First-principles data

At the r²SCAN+rVV10 level, tetragonal BaAg6Bi2 [P4/mmm, #123] (remark: metallic, and in good metals electrons carry most of the heat) shows a B/G ratio of 3.61, a P-wave velocity VP of 2.96 km/s, a vt of 1.33 km/s, a mean acoustic wave velocity of 1.50 km/s, a θ_Debye of 155 K and a minimum lattice thermal conductivity κ_min of 0.38 W/m-K. At the r²SCAN+rVV10 level, orthorhombic La2Se3 [Pnma, #62] shows a B/G ratio of 1.97, a P-wave velocity VP of 4.24 km/s, a vt of 2.33 km/s, a mean acoustic wave velocity of 2.60 km/s, a θ_Debye of 255 K and a minimum lattice thermal conductivity κ_min of 0.54 W/m-K. Experimentally, La2Se3 (Th3P4 type, I-43d) has a Debye temperature of 240 K (calorimetric, from lattice specific heat at 70 K).